{"compound": "CaMgAgGa", "space_group": "F-43m", "method": "MS2", "unit cell volume [Å³]": 338.1, "number of atoms in the cell": 16}
{"compound": "CsDyMgTe3", "space_group": "Cmcm", "method": "r²SCAN+rVV10", "conventional cell volume [Å³]": 886.6, "number of atoms in the cell": 24}
{"compound": "B11 TiAu", "method": "r2SCAN", "unit cell volume (Z = 2) [Å³]": 67.47}
{"compound": "SrCa3V12O32", "space_group": "C2/m", "method": "HSE06", "volume of the conventional unit cell [Å³]": 1308, "number of formula units Z": 2, "volume per atom [Å³]": 13.62}
{"compound": "LaFeO3", "space_group": "Pm-3m", "method": "MACE-MPA-0 (machine-learned potential)", "cell volume V [Å³]": 61.73, "number of atoms in the cell": 5}
{"compound": "Mg2MnAl3", "space_group": "Cmcm", "method": "r2SCAN", "volume of the unit cell (Z = 4) [Å³]": 412.6, "volume per atom [Å³]": 17.19}
{"compound": "Li2Ga2S2TeSe", "space_group": "C2", "method": "PBEsol", "volume of the unit cell [Å³]": 360.7, "number of formula units Z": 2}
{"compound": "HfSnO4", "space_group": "P-4m2", "method": "PBE", "cell volume [Å³]": 69.81, "number of formula units Z": 1}